Calculated properties

r²SCAN+rVV10 predicts that PmTmCl3 in C2/m has a d_NN(Tm–Cl) of 2.70 Å and a d_NN(Pm–Cl) of 2.75 Å.

r2SCAN predicts that ErMoB3 in P21/m has a first-neighbor distance r(B–B) of 1.77 Å, a d_NN(Mo–B) of 2.28 Å and a d_NN(Er–B) of 2.61 Å.